Sn4AgTe5 (I4/mmm) by r²SCAN+rVV10 → interband ε2 (0.5 eV) 20, interband ε2 (0.75 eV) 10, interband ε2 (1 eV) 12, interband ε2 (1.25 eV) 32, interband ε2 (1.5 eV) 46, interband ε2 (2 eV) 45
Zn4MgBa5 (P4/mmm) by DFT (r2SCAN) → interband ε2 (3 eV) 4.1, interband ε2 (5 eV) 2.5
In2ZnPt2NiZr3 (Amm2) by DFT (r2SCAN) → interband ε2 (0.5 eV) 24, interband ε2 (0.75 eV) 28, interband ε2 (1 eV) 29, interband ε2 (1.25 eV) 24, interband ε2 (1.5 eV) 28, interband ε2 (2 eV) 26
PdCo (Cmmm) by DFT (r2SCAN) → interband ε2 (3 eV) 14, interband ε2 (5 eV) 5.6
Pd3Mg9Ca (C2/m) by DFT (r2SCAN) → interband ε2 (3 eV) 5.5, interband ε2 (5 eV) 2.8
Au2PdLa3 (Cmmm) by DFT (r2SCAN) → interband ε2 (0.5 eV) 43, interband ε2 (0.75 eV) 23, interband ε2 (1 eV) 16, interband ε2 (1.25 eV) 14, interband ε2 (1.5 eV) 12, interband ε2 (2 eV) 16
Ir4ZrLa2Ge3 (P-4m2) by DFT (r2SCAN) → interband ε2 (0.5 eV) 37, interband ε2 (0.75 eV) 31, interband ε2 (1 eV) 26, interband ε2 (1.25 eV) 19, interband ε2 (1.5 eV) 16, interband ε2 (2 eV) 14
Rh5RuB4 (C2/m) by DFT (r2SCAN) → interband ε2 (0.5 eV) 93, interband ε2 (0.75 eV) 45, interband ε2 (1 eV) 33, interband ε2 (1.25 eV) 28, interband ε2 (1.5 eV) 26, interband ε2 (2 eV) 18
Ta2WRh9 (P4/mmm) by DFT (r2SCAN) → interband ε2 (0.5 eV) 17, interband ε2 (0.75 eV) 25, interband ε2 (1 eV) 46, interband ε2 (1.25 eV) 37, interband ε2 (1.5 eV) 38, interband ε2 (2 eV) 44
Pd4HfSc5 (P4/mmm) by DFT (r2SCAN) → interband ε2 (0.5 eV) 65, interband ε2 (0.75 eV) 41, interband ε2 (1 eV) 38, interband ε2 (1.25 eV) 21, interband ε2 (1.5 eV) 13, interband ε2 (2 eV) 7.6
BaCa2Ag2 (Cmc21) by DFT (r2SCAN) → interband ε2 (0.5 eV) 89, interband ε2 (0.75 eV) 55, interband ε2 (1 eV) 32, interband ε2 (1.25 eV) 18, interband ε2 (1.5 eV) 16, interband ε2 (2 eV) 4.9
Ir2RuNi2 (Immm) by DFT (r2SCAN) → interband ε2 (0.5 eV) 169, interband ε2 (0.75 eV) 104, interband ε2 (1 eV) 81, interband ε2 (1.25 eV) 73, interband ε2 (1.5 eV) 62, interband ε2 (2 eV) 37